First-principles data

## HfZnGe$_2$ (space group P4/nmm, No. 129)
r2SCAN meta-GGA results
unit-cell volume: 135.2 Å³
number of atoms in the cell: 8

## Mg$_6$Zn$_4$In$_3$Te$_{14}$ (space group P-3m1, No. 164)
r2SCAN+rVV10 results
cell volume V: 837.3 Å³
number of atoms in the cell: 27

## ZrTaMo$_4$ (space group Cmmm, No. 65)
r2SCAN meta-GGA results
conventional cell volume: 203.1 Å³
number of atoms in the cell: 12
volume per atom: 16.92 Å³

## TiV$_2$ (space group Cmmm, No. 65)
PET-OMat-S (machine-learned potential) results
unit cell volume (12 atoms): 176.7 Å³

## Sc$_2$InN$_3$ (space group I4/mmm, No. 139)
DFT-LDA results
cell volume (Z = 2): 137.0 Å³
volume per atom: 11.42 Å³

## W$_3$NbSe$_2$Te$_6$ (space group Pm, No. 6)
PBE+D3(BJ) results
unit cell volume (Z = 1): 283.9 Å³

## B3 aluminum phosphide
PET-MAD-S 1.6 (machine-learned potential) results
conventional cell volume (Z = 4): 164.2 Å³

## marcasite-type ruthenium ditelluride (space group Pnnm, No. 58)
DFT (PBEsol) results
cell volume: 136.5 Å³
number of formula units Z: 2
volume per atom: 22.76 Å³

## AlSbTe (space group Pnma, No. 62)
r2SCAN meta-GGA results
unit-cell volume: 385.8 Å³
number of atoms in the cell: 12

## Ba$_2$ZnAs$_2$ (space group Ibam, No. 72)
WC results
unit cell volume (20 atoms): 596.1 Å³
volume per atom: 29.81 Å³

## CuAlCr4S8 (space group F-43m)
DFT (PBE) results
unit cell volume: 989.2 Å³
number of atoms in the cell: 56

## GeSi$_5$N$_8$ (space group F-43m, No. 216)
r2SCAN meta-GGA results
unit cell volume: 475.9 Å³
number of formula units Z: 4
volume per atom: 8.498 Å³

## CoFe$_4$In$_3$O$_{12}$ (space group P6$_3$/mmc, No. 194)
r2SCAN+U results
cell volume (Z = 2): 459.6 Å³

## Hf$_3$InN (space group Pm-3m, No. 221)
r2SCAN+rVV10 results
unit cell volume: 87.45 Å³
number of atoms in the cell: 5

## Mg$_4$Se$_3$S (space group P-6m2, No. 187)
r2SCAN+rVV10 results
unit cell volume: 157.1 Å³
number of formula units Z: 1

## 2H-gallium antimonide
MACE-MPA-0 (machine-learned potential) results
unit-cell volume (Z = 2): 118.9 Å³

## zinc silicon nitride (space group R3m, No. 160)
PET-OMat-S+D3(BJ) (machine-learned potential) results
unit cell volume (hexagonal axes, 12 atoms): 125.9 Å³

## Ca$_2$Ag$_2$CuNi$_7$ (space group Pm, No. 6)
r2SCAN meta-GGA results
cell volume (Z = 1): 166.9 Å³

## CaAu$_2$Sn$_2$ (space group P4/nmm, No. 129)
r2SCAN meta-GGA results
unit cell volume: 242.5 Å³
number of atoms in the cell: 10
volume per atom: 24.25 Å³

## K$_2$CuAuI$_6$ (space group I4/mmm, No. 139)
vdW-DF-C09 results
unit-cell volume (Z = 2): 728.1 Å³
volume per atom: 36.41 Å³

## Ba$_3$Al$_3$SiGe$_2$ (space group R32, No. 155)
DFT (PBE) results
volume of the conventional unit cell (hexagonal axes): 770.7 Å³
number of atoms in the cell: 27

## rubidium disulfide (space group P-62m, No. 189)
r2SCAN+rVV10 results
cell volume V: 406.2 Å³
number of atoms in the cell: 12
volume per atom: 33.85 Å³

## GeSi$_6$C$_7$ (space group R3m, No. 160)
r2SCAN+rVV10 results
unit cell volume (hexagonal axes): 441.9 Å³
number of formula units Z: 3

## Y$_2$AuCu (space group Amm2, No. 38)
DFT-LDA results
volume of the conventional unit cell (8 atoms): 171.0 Å³